{"compound": "InZn₃GaSe₆", "space_group": "R3m, rhombohedral", "method": "PET-OMAD-S+D3(BJ) (machine-learned potential)", "volume of the unit cell (hexagonal axes) [Å³]": 749.3, "number of formula units Z": 3}
{"compound": "AgAl", "space_group": "P6₃/mmc, hexagonal", "method": "GGA-PBEsol", "volume of the unit cell [Å³]": 64.89, "number of formula units Z": 2}
{"compound": "bismuth selenide (Bi₂Se₃)", "space_group": "R3̄c, rhombohedral", "method": "r²SCAN", "volume of the unit cell (hexagonal axes) [Å³]": 944.1, "number of atoms in the cell": 30, "volume per atom [Å³]": 31.47}
{"compound": "Ba2Cu2RhF12", "space_group": "P-1", "method": "r²SCAN", "volume of the unit cell [Å³]": 227.8, "number of atoms in the cell": 17}
{"compound": "ScHf₂NbO₈", "space_group": "I4̄, tetragonal", "method": "r²SCAN", "volume of the unit cell [Å³]": 263.6, "number of atoms in the cell": 24}
{"compound": "CsKTl₂Te₂", "space_group": "P3̄m1, trigonal", "method": "r2SCAN+rVV10", "volume of the unit cell [Å³]": 228.8, "number of atoms in the cell": 6}
{"compound": "Ga₃AlBP₅", "space_group": "Imm2, orthorhombic", "method": "r²SCAN", "volume of the unit cell (20 atoms) [Å³]": 369.1}
{"compound": "Lu₂O₂(SeO₃)", "space_group": "P2₁/c, monoclinic", "method": "HSE", "volume of the unit cell [Å³]": 461.8, "number of formula units Z": 4}
{"compound": "GaB3P4", "space_group": "Amm2", "method": "GGA-PBEsol", "volume of the unit cell (Z = 2) [Å³]": 228.6, "volume per atom [Å³]": 14.28}
{"compound": "PtNi₃Al₄", "space_group": "P4/mmm, tetragonal", "method": "PET-OMat-S (machine-learned potential)", "volume of the unit cell (Z = 1) [Å³]": 101.5}
{"compound": "Pd7B4", "space_group": "P21/c", "method": "r²SCAN", "volume of the unit cell [Å³]": 546.0, "number of atoms in the cell": 44}
{"compound": "CaScAuSe₃", "space_group": "P2₁/m, monoclinic", "method": "r²SCAN", "volume of the unit cell [Å³]": 274.5, "number of atoms in the cell": 12}
{"compound": "Sm₂Co₁₅Ga₂", "space_group": "R3̄m, rhombohedral", "method": "r²SCAN", "volume of the unit cell (hexagonal axes, 57 atoms) [Å³]": 743.9, "volume per atom [Å³]": 13.05}
{"compound": "Ba₅Bi₂OS", "space_group": "P4/mmm, tetragonal", "method": "GGA-PBEsol", "volume of the unit cell (Z = 1) [Å³]": 324.3, "volume per atom [Å³]": 36.03}
{"compound": "La3YTe6", "space_group": "P21/c", "method": "r2SCAN+rVV10", "volume of the unit cell [Å³]": 716.0, "number of formula units Z": 2}
{"compound": "CaY2O2", "space_group": "I4/mmm", "method": "MACE-MPA-0 (machine-learned potential)", "remark": "doubtful: it relaxed to a cell whose proportions differ from the given one's by over 8%", "volume of the unit cell (Z = 2) [Å³]": 248.3}